{"formula": "GaN: the GaN(10−10) surface with 4 Mg added and 3 Ga removed, structure 52d069", "xc": "PBEsol", "energy difference ΔE with respect to the starting configuration [eV]": -0.25}
{"formula": "Al2O3: α-Al2O3 with 1 Cl and 1 N added, and 3 O removed, structure 1a2d5a", "xc": "r2SCAN", "energy difference ΔE with respect to the starting configuration [eV]": -0.17}